Calculated properties

* Ti3Sb [Pm-3n]: r2SCAN+SOC cell volume V (Z = 2) 140.7 Å³, volume per atom 17.59 Å³
* Ti2PdPtGe2 [P-4m2, No. 115]: rev-vdW-DF2 unit cell volume 106.4 Å³, number of atoms in the cell 6, volume per atom 17.73 Å³
* MgCo2O3 [C2/m, No. 12]: r2SCAN+U unit cell volume 230.2 Å³, number of formula units Z 4, volume per atom 9.590 Å³
* Mg2Cu2SnSb [Pmn21, No. 31]: r²SCAN unit-cell volume (12 atoms) 235.0 Å³, volume per atom 19.58 Å³
* BaBi3 [Pm-3m]: GGA-PBEsol volume of the unit cell 129.4 Å³, number of formula units Z 1, volume per atom 32.35 Å³
* Ba2WAuO6 [C2/m, No. 12]: PET-OMat-S (machine-learned potential) conventional cell volume 322.8 Å³, number of formula units Z 2
* Mn5Fe [Cmmm, No. 65]: MACE-MPA-0 (machine-learned potential) unit cell volume 132.4 Å³, number of atoms in the cell 12
* La2Al2SeS3 [Pm, No. 6]: GGA-PBEsol unit cell volume 170.4 Å³, number of formula units Z 1
* TaW2Re4 [I4mm, No. 107]: r²SCAN unit-cell volume (Z = 2) 218.0 Å³
* In [I4/mmm, No. 139]: r²SCAN unit cell volume 52.60 Å³, number of atoms in the cell 2
* ScNaH2F2 [R3m, No. 160]: vdW-DF-cx unit cell volume (hexagonal axes, 18 atoms) 213.9 Å³
* InGa3NP2As [Pmm2, No. 25]: LDA unit-cell volume (8 atoms) 152.1 Å³
* Ga2TaSe5 [P1, No. 1]: r2SCAN+rVV10 unit cell volume 798.1 Å³, number of atoms in the cell 32
* LiCu2InTiSe4 [P-42m]: r²SCAN cell volume V (9 atoms) 229.5 Å³
* bcc Hf: r²SCAN volume of the unit cell 44.36 Å³, number of atoms in the cell 2
* Ga5PBi2Sb2 [R3m, No. 160]: LDA unit cell volume (hexagonal axes, 30 atoms) 815.4 Å³, volume per atom 27.18 Å³